Computed values

Tl2CuHgBr5 [Cmc21]
functional: r2SCAN+rVV10
V$_{zz}$(Cu): 4.29 ×10²¹ V/m²
(V$_{xx}$ − V$_{yy}$)/V$_{zz}$ at the Cu site: 0.36
modulus of the copper nuclear quadrupole coupling e²Qq/h: 22.8 MHz
frequency of the uppermost Cu NQR line: 11.7 MHz

PbI$_2$/GeH vdW heterojunction
functional: r2SCAN+rVV10 with HSE06 band edges
E$_c$(top layer) - E$_c$(bottom layer): -1.08 eV

K$_2$BaSn$_2$S$_4$ [C2/m]
functional: hybrid DFT (HSE06)
calculated energy band gap: 1.30 eV

Sr6YRh(BO3)6 [R-3]
functional: r2SCAN shifted to the HSE06 gap
energy at which direct absorption first reaches 1 per micrometre: 4.53 eV
calculated blueshift of the absorption onset from the bandgap: 0.13 eV
energy at which direct absorption first reaches 10 per micrometre: 5.43 eV
α$_{dir}$(589 nm): 0.00 per μm
theoretical maximum power conversion efficiency of a 0.5 μm thick solar cell from direct absorption: 0.0 %

a-SiO$_2$-Li$_2$O-Y$_2$O$_3$ (21.3 mol% Li$_2$O and 7.7 mol% Y$_2$O$_3$, balance SiO$_2$)
functional: r2SCAN+rVV10
remark: a learned potential made the glass
300 K min. thermal conductivity (Cahill-Pohl): 1.1 W/m·K
high-temperature minimum thermal conductivity (Cahill model): 1.2 W/m·K
longitudinal sound velocity v$_l$: 5.52 km s⁻¹
S-wave velocity: 3.20 km s⁻¹

AgInSe2 [R-3m]
functional: hybrid DFT (HSE06)
calculated E$_g$ (direct): 0.27 eV
calculated band gap with SOC: 0.15 eV
calculated direct gap E$_g$,dir with spin-orbit coupling included: 0.22 eV
observed: AgInSe2 (chalcopyrite, I-42d): band gap 1.2 eV (direct), band gap 1.2 eV (298 K)

La2Pd4InGa3 [P-4m2]
functional: DFT (r2SCAN)
density of electronic states at ε$_F$: 0.64 per eV per atom

Mg$_2$Ga$_2$Se$_2$S$_3$ [P-3m1]
functional: r2SCAN+rVV10
Δa/a$_0$ in percent at a ΔV/V$_0$ of 1%: 0.21
Δc/c$_0$ in percent at a ΔV/V$_0$ of 1%: 0.58

a-Si$_{0.78}$B$_{0.22}$O$_x$N$_y$ (N/(N+O) = 0.7)
functional: r2SCAN+rVV10
remark: a learned potential made the glass
high-frequency dielectric constant: 3.53
static dielectric constant κ: 7.02

In(SeO$_3$)(OH) [P-1], vacancy on the H sublattice, site 2i at 0.16 0.24 0.39
functional: r2SCAN with HSE06 band edges
(+2/+1) CTL above the VBM: 0.42 eV
(+2/+1) CTL below the CBM: 4.75 eV
(+1/0) CTL above the VBM: 1.12 eV
(+1/0) CTL below the CBM: 4.05 eV
(0/−1) CTL above the VBM: 2.00 eV
(0/−1) CTL below the CBM: 3.17 eV

CoNi$_2$Al$_4$ [R-3m], (0001) slab, 6.5 Å film
functional: hybrid DFT (HSE06)
electron work function: 4.65 eV

AuZn$_5$ [P2$_1$/m], (010) slab, 8.0 Å film
functional: hybrid DFT (HSE06)
remark: doubtful: it includes the strain energy of another functional's geometry
E$_{surf}$: 0.95 J m⁻²

LaRhTeO6 [P-31c]
functional: DFT (r2SCAN)
√⟨u²⟩ per Cartesian component for La at 0 K: 0.034 Å
√⟨u²⟩ per Cartesian component for Rh at 0 K: 0.031 Å
√⟨u²⟩ per Cartesian component for Te at 0 K: 0.029 Å
√⟨u²⟩ per Cartesian component for O at 0 K: 0.056 Å

FrNiPdF$_5$ [Imma]
functional: r2SCAN+U
average net Bader charge per Fr atom: 0.96 e
average net Bader charge per Ni atom: 1.51 e
average net Bader charge per Pd atom: 1.10 e
average net Bader charge per F atom: -0.71 e

K3La2V3O12 [C2/c]
functional: evGW0
calculated energy band gap: 6.79 eV

SrAg$_3$Se$_3$ [R-3]
functional: r2SCAN+rVV10
density of electronic states at ε$_F$: 0.65 per eV per atom